Simulation summary

- Sc-Zr-Co compound ScZr$_{2}$Co$_{2}$ (P4/mbm, No. 127): DFT (r2SCAN) cell volume V 177.5 Å³, number of formula units Z 2
- FePd$_{3}$Sb$_{2}$ (iron palladium antimonide) (P$\bar{6}$m2, No. 187): DFT (r2SCAN) cell volume V 102.0 Å³, number of atoms in the cell 6, volume per atom 17.00 Å³
- CsH (Pm-3m): r2SCAN+rVV10 cell volume V 53.30 Å³, number of formula units Z 1
- LiBeP (P4/nmm): r2SCAN+rVV10 cell volume V 77.76 Å³, number of atoms in the cell 6